First-principles data

| Crystal | Space group | Theory | Remark | net magnetization [μB/atom] |
|---|---|---|---|---|
| BiLaBa₄Se₄ | No. 87 | r²SCAN | - | 0.0 |
| Rh₃Fe₂Nb | No. 123 | r²SCAN | the magnetic order is undecided | 0.9 |
| WMn₂ZnN₄ | No. 31 | HSE06 | - | 0.0 |
| GaIn₄Ba₅ | No. 123 | r²SCAN | - | 0.0 |